Computed values

Sr4PtN (C2/c); r2SCAN; per-atom electron population of the occupied Pt(5d) states: 9.6; Pt 5d-band center vs. EF (occupied states): -2.75 eV; per-atom electron population of the occupied N(2p) states: 4.8; N 2p-band center vs. EF (occupied states): -2.00 eV
Y₅ScP₆ (C2/m, No. 12); r2SCAN; per-atom electron population of the occupied Y(4d) states: 2.0; per-atom electron population of the occupied Sc(3d) states: 1.7; per-atom electron population of the occupied P(3p) states: 4.0; P 3p-band center vs. EF (occupied states): -2.24 eV
In₅I₅Br (C2/m, No. 12); r2SCAN+rVV10; per-atom electron population of the occupied In(5s) states: 1.8; In 5s-band center vs. EF (occupied states): -3.40 eV; per-atom electron population of the occupied In(5p) states: 1.1; per-atom electron population of the occupied I(5p) states: 5.2; I 5p-band center vs. EF (occupied states): -2.81 eV; per-atom electron population of the occupied Br(4p) states: 5.3
Cs₃CaNp₂O₉ (P3m1, No. 156); r2SCAN+U; per-atom electron population of the occupied O(2p) states: 4.7; barycentre of the filled part of the O 2p band referenced to the valence band edge Ev: -1.72 eV
Nb₂Te₂S (P2₁/m, No. 11); r2SCAN; per-atom electron population of the occupied S(3p) states: 4.4; S 3p-band center vs. EF (occupied states): -4.12 eV
ZrTaIr2 (Pmma); r2SCAN; per-atom electron population of the occupied Zr(4d) states: 3.0; Zr 4d-band center vs. EF (occupied states): -2.61 eV; per-atom electron population of the occupied Ta(5d) states: 3.9; Ta 5d-band center vs. EF (occupied states): -3.42 eV; per-atom electron population of the occupied Ir(5d) states: 7.9; Ir 5d-band center vs. EF (occupied states): -3.38 eV
silver lead pyrophosphate (P1̄, No. 2); r2SCAN; per-atom electron population of the occupied Ag(4d) states: 9.9; barycentre of the filled part of the Ag 4d band referenced to the valence band edge Ev: -1.29 eV; per-atom electron population of the occupied Pb(6s) states: 1.9; barycentre of the filled part of the Pb 6s band referenced to the valence band edge Ev: -5.47 eV; per-atom electron population of the occupied Pb(6p) states: 0.9; barycentre of the filled part of the Pb 6p band referenced to the valence band edge Ev: -4.07 eV
CaMgIr (P-62m); r2SCAN; per-atom electron population of the occupied Ir(5d) states: 8.9; Ir 5d-band center vs. EF (occupied states): -1.64 eV
PdAsSe (P2₁3, No. 198); r2SCAN; per-atom electron population of the occupied Pd(4d) states: 9.0; Pd 4d-band center vs. EF (occupied states): -3.76 eV; per-atom electron population of the occupied As(4s) states: 1.8; As 4s-band center vs. EF (occupied states): -11.06 eV; per-atom electron population of the occupied As(4p) states: 3.2; As 4p-band center vs. EF (occupied states): -3.97 eV
HfFeCoB₂ (I4̄m2, No. 119); r2SCAN; per-atom electron population of the occupied Hf(5d) states: 3.0; Hf 5d-band center vs. EF (occupied states): -3.66 eV; per-atom electron population of the occupied Fe(3d) states: 6.7; Fe 3d-band center vs. EF (occupied states): -3.21 eV; per-atom electron population of the occupied Co(3d) states: 7.8; Co 3d-band center vs. EF (occupied states): -2.67 eV
V₂CrPt₈ (C2/m, No. 12); r2SCAN; per-atom electron population of the occupied V(3d) states: 3.8; V 3d-band center vs. EF (occupied states): -2.37 eV; per-atom electron population of the occupied Cr(3d) states: 4.9; Cr 3d-band center vs. EF (occupied states): -1.97 eV; per-atom electron population of the occupied Pt(5d) states: 8.9; Pt 5d-band center vs. EF (occupied states): -3.78 eV
ZrCrB4 (Cmmm); r2SCAN; per-atom electron population of the occupied Zr(4d) states: 2.9; Zr 4d-band center vs. EF (occupied states): -4.11 eV; per-atom electron population of the occupied Cr(3d) states: 5.1; Cr 3d-band center vs. EF (occupied states): -2.95 eV; per-atom electron population of the occupied B(2p) states: 2.5; B 2p-band center vs. EF (occupied states): -5.38 eV